DFT results

Formula  Symmetry  Theory  Result
tetrasodium silicate  P-421c  PBE  conventional cell volume (Z = 2) 238.7 Å³; volume per atom 13.26 Å³
EuGeS3  P-1  r2SCAN+rVV10  conventional cell volume 736.2 Å³; number of atoms in the cell 30
ZnCdAl4Se8  C2  PET-OMat-S+D3(BJ) (machine-learned potential)  conventional cell volume 683.8 Å³; number of atoms in the cell 28
cubic strontium titanium trioxide  Pm-3m  PBEsol  conventional cell volume 59.13 Å³; number of atoms in the cell 5
germanium-III  -  PET-OMAD-S (machine-learned potential)  conventional cell volume (12 atoms) 242.9 Å³; volume per atom 20.24 Å³
Mg4SnSiO8  P3m1  r²SCAN  conventional cell volume 157.0 Å³; number of atoms in the cell 14
Ti3Cu  P4/mmm  PBE  conventional cell volume (Z = 1) 63.56 Å³; volume per atom 15.89 Å³
Ca2ScNbO6  Fm-3m  PBEsol  conventional cell volume 507.7 Å³; number of atoms in the cell 40